Simulation summary

Ti4InC2 (space group R-3m); r²SCAN; mean Bader basin volume (Ti): 11.7 Å³; mean Bader basin volume (In): 25.6 Å³; mean Bader basin volume (C): 13.5 Å³
Mg3NbFe8 (space group R3m); r²SCAN; mean Bader basin volume (Mg): 5.7 Å³; mean Bader basin volume (Nb): 17.2 Å³; mean Bader basin volume (Fe): 16.7 Å³
Fe2Co5Si (space group Pbam, orthorhombic); r²SCAN; mean Bader basin volume (Fe): 10.2 Å³; mean Bader basin volume (Co): 11.2 Å³; mean Bader basin volume (Si): 11.4 Å³
NiMnF6 (space group R-3); r2SCAN+U; mean Bader basin volume (Ni): 8.6 Å³; mean Bader basin volume (Mn): 6.2 Å³; mean Bader basin volume (F): 12.8 Å³